DFT results

* ordered Sr₁.₅Ca₂.₅RuN₄ (P1): r2SCAN unit-cell volume (18 atoms) 291.6 Å³
* Bi1 Ge1 Te3 (R3̄): HSE06+D3 unit-cell volume (hexagonal axes, Z = 6) 939.6 Å³
* PbTeO3 (P41): r2SCAN+rVV10 unit-cell volume 333.4 Å³, number of formula units Z 4
* Bi1 Br1 Te1 (P6₃mc): rev-vdW-DF2 unit-cell volume (6 atoms) 210.5 Å³
* bixbyite Ga₂O₃: HSE06 unit-cell volume (80 atoms) 794.4 Å³
* Au1 Ca1 La2 (Cmcm): r2SCAN unit-cell volume 525.0 Å³, number of formula units Z 4
* C4 Hf3 Mo1 (I4/mmm): PBEsol unit-cell volume (Z = 2) 185.7 Å³, volume per atom 11.61 Å³
* Cu4 Nb1 O12 Ta3 (C2): r2SCAN+D3(BJ) unit-cell volume 534.7 Å³, number of formula units Z 2
* Br2 Cu1 (C2/m): rev-vdW-DF2 unit-cell volume 148.1 Å³, number of formula units Z 2
* Ag1 Au5 In2 O4 (Pm): SevenNet-0 (machine-learned potential) unit-cell volume (Z = 1) 218.0 Å³
* ordered Sn₀.₂Ge₀.₈S₀.₆Te₀.₄ (I4mm): r2SCAN unit-cell volume (20 atoms) 492.8 Å³
* Ba2PdZn4Si3 (P-4m2): r2SCAN unit-cell volume (10 atoms) 205.1 Å³, volume per atom 20.51 Å³
* Al3 Pd1 Sc3 Si2 (P6̄2m): PBEsol unit-cell volume (9 atoms) 151.0 Å³
* cubic perovskite BaZrO₃: PBE unit-cell volume (5 atoms) 75.62 Å³
* Cu2 La2 Mg1 (P4/mbm): r2SCAN unit-cell volume (10 atoms) 246.8 Å³
* B1 Cu1 Li2 N2 (P4₂/mnm): r2SCAN+rVV10 unit-cell volume 115.0 Å³, number of formula units Z 2
* wurtzite Si₀.₅Ge₀.₅ (P6₃mc): GFN1-xTB (tight binding) unit-cell volume (4 atoms) 92.63 Å³
* Zr3MoN4 (P-6m2): r2SCAN unit-cell volume (8 atoms) 91.91 Å³, volume per atom 11.49 Å³
* 1T-PtS₂: LDA (remark: doubtful: it relaxed to a cell whose proportions differ from the given one's by over 8%) unit-cell volume 49.15 Å³, number of formula units Z 1
* Al2 In1 N6 Sc3 (Pmmm): N12 unit-cell volume 124.4 Å³, number of formula units Z 1
* Sc2PbSnO6 (P4/mmm): SevenNet-l3i5 (machine-learned potential) unit-cell volume (Z = 1) 146.6 Å³
* Al22 Ca3 N24 (P3̄m1): r2SCAN unit-cell volume (49 atoms) 544.4 Å³
* Si1 V1 (Pnma): PBEsol unit-cell volume 102.7 Å³, number of formula units Z 4
* TlAsSe2 (P21/c): HSE06+D3 unit-cell volume (64 atoms) 1658 Å³